CsMn4F12 (space group R3) by DFT-PBE → cell volume V (hexagonal axes, Z = 3) 902.2 Å³
monoclinic TiTaMoSi<sub>6</sub> (space group P2) by DFT (r2SCAN) → cell volume V (9 atoms) 125.2 Å³
trigonal TiSiO<sub>4</sub> (titanium orthosilicate) (space group P3<sub>1</sub>21) by r2SCAN+U → cell volume V (Z = 3) 277.2 Å³
SrCaCo4O8 (space group Imm2) by PBE+U → cell volume V (28 atoms) 383.0 Å³, volume per atom 13.68 Å³
orthorhombic LaScAl<sub>2</sub>O<sub>6</sub> (space group Imm2) by PET-OMat-S+D3(BJ) (machine-learned potential) → cell volume V (20 atoms) 206.1 Å³
orthorhombic SrMgAl (space group Imma) by DFT (r2SCAN) → cell volume V (12 atoms) 323.5 Å³
orthorhombic ZrGe<sub>2</sub> (zirconium digermanide) (space group Cmcm) by DFT-PBEsol → cell volume V 212.7 Å³, number of formula units Z 4, volume per atom 17.73 Å³
monoclinic Mg<sub>2</sub>ZnCdTe<sub>4</sub> (space group Pm) by OFR2 → cell volume V 255.1 Å³, number of atoms in the cell 8, volume per atom 31.88 Å³
tetragonal RhNi<sub>5</sub>Al<sub>6</sub> (space group P4/mmm) by DFT-PBEsol → cell volume V 143.8 Å³, number of formula units Z 1, volume per atom 11.98 Å³
Cu8SiSe6 (space group Pmn21) by hybrid DFT (HSE06) → cell volume V (Z = 2) 544.2 Å³
tetragonal CdPbP<sub>2</sub> (space group I-42d) by DFT (r2SCAN) → cell volume V 433.1 Å³, number of formula units Z 4
cubic YCu<sub>4</sub>In (space group F-43m) by PET-OMat-S (machine-learned potential) → cell volume V (Z = 4) 379.2 Å³, volume per atom 15.80 Å³
cubic Li<sub>3</sub>In (space group Fm-3m) by DFT-PBE → cell volume V 293.6 Å³, number of formula units Z 4, volume per atom 18.35 Å³
rhombohedral Zr<sub>7</sub>TiO<sub>8</sub>Se<sub>8</sub> (space group R3) by r2SCANh → cell volume V (hexagonal axes) 1169 Å³, number of formula units Z 3
hexagonal SrRh<sub>6</sub>Sn<sub>3</sub>P (space group P-6m2) by DFT-PBEsol → cell volume V (11 atoms) 187.5 Å³
orthorhombic W<sub>3</sub>MnB<sub>3</sub> (space group Cmcm) by DFT (r2SCAN) → cell volume V 292.6 Å³, number of formula units Z 4